Computed values

Crystal	Space group	Functional	Result
CeIrGa₃	Fmm2, orthorhombic	PET-OMat-S (machine-learned potential)	volume of the conventional unit cell (20 atoms) 390.9 Å³; volume per atom 19.54 Å³
Hf₃ZrPd₄Ge₄	Pm, monoclinic	PBE0	unit cell volume (12 atoms) 202.1 Å³; volume per atom 16.84 Å³
Pa3Sb4	I-43d	DFT-PBE	unit cell volume (Z = 4) 770.3 Å³; volume per atom 27.51 Å³
Zr₃TiNb₄O₁₂N₄	P1, triclinic	DFT-HSE06	unit-cell volume 255.8 Å³; number of formula units Z 1; volume per atom 10.66 Å³
Li4ZnCd3As4	P-43m	PBE+D3	unit cell volume 235.6 Å³; number of atoms in the cell 12
Sn₇Ge	P4̄3m, cubic	DFT-r2SCAN	cell volume V (8 atoms) 269.5 Å³
Ca3Mg2Ga	Cmmm	DFT-PBEsol	unit cell volume (24 atoms) 663.0 Å³
half-Heusler HfIrSb	-	DFT (LDA)	conventional cell volume (12 atoms) 241.4 Å³